DFT results

Formula & Symmetry & Theory & Remark & Result \\
\hline
Ag4F7Rh & #216 & r2SCAN & has imaginary modes & most imaginary phonon frequency -54 cm-1; highest phonon frequency 550 cm-1; highest longitudinal phonon frequency at gamma 546 cm-1 \\
MoSe4Te2W2 & #156 & r2SCAN+rVV10 & has imaginary modes & most imaginary phonon frequency -9 cm-1; highest phonon frequency 348 cm-1; highest longitudinal phonon frequency at gamma 348 cm-1 \\
Ba3NbO6 & #1 & r2SCAN & has imaginary modes & most imaginary phonon frequency -12 cm-1; highest phonon frequency 740 cm-1; highest longitudinal phonon frequency at gamma 738 cm-1 \\
AgBi2CuO2S2 & #115 & r2SCAN & has imaginary modes & most imaginary phonon frequency -96 cm-1; highest phonon frequency 514 cm-1; highest longitudinal phonon frequency at gamma 513 cm-1 \\
Nb2O6Sr & #55 & r2SCAN & has imaginary modes & most imaginary phonon frequency -76 cm-1; highest phonon frequency 904 cm-1; highest longitudinal phonon frequency at gamma 875 cm-1 \\
CoFe4La2O15Sr3 & #166 & r2SCAN+U & has imaginary modes & most imaginary phonon frequency -109 cm-1 \\
Ba2Cu2LaO8Ta & #123 & r2SCAN & has imaginary modes & most imaginary phonon frequency -95 cm-1; highest phonon frequency 928 cm-1 \\
Sc2Ge3 & Immm & r2SCAN & has imaginary modes & most imaginary phonon frequency -42 cm-1; highest phonon frequency 276 cm-1 \\
Cl4K2Mg & #139 & r2SCAN+rVV10 & has imaginary modes & most imaginary phonon frequency -25 cm-1; highest phonon frequency 369 cm-1; highest longitudinal phonon frequency at gamma 369 cm-1 \\
Bi2MgO4 & #135 & r2SCAN & has imaginary modes & most imaginary phonon frequency -13 cm-1; highest phonon frequency 703 cm-1 \\
NiSi64 & #215 & r2SCAN & has imaginary modes & most imaginary phonon frequency -39 cm-1; highest phonon frequency 515 cm-1 \\
BaO6Ta2 & #123 & r2SCAN & has imaginary modes & most imaginary phonon frequency -43 cm-1; highest phonon frequency 999 cm-1; highest longitudinal phonon frequency at gamma 997 cm-1 \\
Ba7Ir6O19 & C2/m & r2SCAN & has imaginary modes & most imaginary phonon frequency -90 cm-1 \\